Formula & Space group & Method & Remark & Total magnetic moment per atom [μB/atom] \\
\hline
Ag$_{2}$Rb$_{2}$SSe & Amm2 & r²SCAN+rVV10 & - & 0.00 \\
BaFeKO$_{2}$ & P4/nmm & r2SCAN & the magnetic order is undecided & 0.60 \\
Y2Cu2In & P4/mbm & PBE & - & 0.00 \\
ReV & Pm$\bar{3}$m & r2SCAN & - & 0.00 \\
As$_{3}$BrMgZn$_{4}$ & P6$_{3}$mc & r2SCAN & - & 0.00 \\
K$_{3}$S$_{4}$Sb & I$\bar{4}$3m & r2SCAN & - & 0.00 \\
AsKZn & I4$_{1}$md & r²SCAN+rVV10 & - & 0.00 \\
Ge$_{2}$Te$_{3}$Tl$_{2}$ & R$\bar{3}$m & r²SCAN+rVV10 & - & 0.00 \\
In2AsSeBr & Pmn21 & HSE06 & - & 0.00 \\
BaGaGe$_{2}$Pd & I4mm & r2SCAN & - & 0.00 \\
AgCl$_{8}$Li$_{6}$ & Fm$\bar{3}$m & r2SCAN & - & 0.07 \\
K3OF & R3c & r2SCAN & - & 0.00 \\